Mg8NiIn2 intermetallic in Immm by DFT (r2SCAN) → bandwidth of hyperbolic dispersion 0.00 eV, mean ε2 over 800–2500 nm (interband only, no Drude term) 36
Sr2Au4Ge3Bi in P-4m2 by DFT (r2SCAN) → calculated E_gap 0.00 eV
AgBiF4 (silver bismuth fluoride) in P4/mmm, oxygen-on-fluorine substitution by r2SCAN with HSE06 band edges (remark: further charges may be stable) → (0/−) thermodynamic transition level above the valence band edge 1.70 eV, (0/−) thermodynamic transition level below the conduction band edge 2.11 eV
AlN (aluminum nitride) in F-43m, aluminum vacancy migration, ion charge: 3, path: the easiest by r2SCAN on a learned potential's paths → migration barrier Em 2.31 eV
TiAgB (titanium silver boride) in Cmcm by DFT (PBEsol) → DOS within ~0.2 eV of EF 0.400 states/eV per atom, G_Hill 112.6 GPa, Hill-averaged Young's modulus 277.3 GPa, Poisson's ratio (Hill) 0.231, speed of sound (longitudinal, polycrystalline) 6.555 km/s, aggregate shear-wave velocity VS 3.877 km/s
Cu3InTiS4 (copper indium titanium sulfide) in P2_1/m by DFT (r2SCAN) → volume per atom 20.9 Å^3/atom
CaAg2O4 (calcium silver oxide) in I4_1/a, valence-band holes by r2SCAN + spin-orbit coupling (remark: The undoped crystal's own electrons and holes change the coefficient by 10 μV/K or more up to 10¹⁸ per cm³ at 900 K, and the second set's often at heavier doping and lower temperature too. Those values hang on the gap, and on giving electrons and holes the same relaxation time. r2SCAN usually makes a gap too narrow. HSE06 gives these bands a gap of 2.48 eV) → maximum power factor divided by relaxation time at 300 K 20 ×10¹⁰ W/(m K² s), maximum power factor divided by relaxation time at 600 K 23 ×10¹⁰ W/(m K² s), maximum power factor divided by relaxation time at 900 K 24 ×10¹⁰ W/(m K² s)
CaMgIn2 in Fm-3m by DFT (r2SCAN) → formation energy per atom -0.38 eV/atom
YBO3 in R-3c by DFT (PBEsol) → theoretical density 4.18 g cm⁻³, signed distance to the hull of all other phases (positive above) 67 meV/atom
Mn2IrO6 in Pbcn by r2SCAN+U → calculated E_gap 0.00 eV
Ca3RhGa3 intermetallic in C2/m by DFT (r2SCAN) → B0 51 GPa
Ba5PdAg2 in C2/c by DFT (r2SCAN) → Ba 5d PDOS at EF (states/eV/Ba atom) 0.67, Pd 4d PDOS at EF (states/eV/Pd atom) 0.039, Ag 4d PDOS at EF (states/eV/Ag atom) 0.016
NiSe4S2Br2 in P-1 by r2SCAN+rVV10 → volume per atom 24.9 Å^3/atom
WMoS4 in P-3m1, self-trapped electron by r2SCAN+rVV10 (remark: no self-trapped carrier was found) → energy gain upon self-trapping 0.00 eV
YBiI6 (yttrium bismuth iodide) in C2 by r2SCAN+rVV10 → single-crystal elastic constant C11 24.5 GPa, single-crystal elastic constant C12 8.0 GPa, single-crystal elastic constant C13 5.0 GPa, single-crystal elastic constant C22 24.9 GPa, single-crystal elastic constant C23 5.1 GPa, single-crystal elastic constant C33 19.7 GPa
Zn3InAlSe6 in R3 by DFT (r2SCAN) (remark: signs depend on the cell's orientation) → SHG coefficient d33 25.3 pm/V, SHG coefficient d31 -10.0 pm/V, SHG coefficient d22 -5.37 pm/V, SHG coefficient d11 1.17 pm/V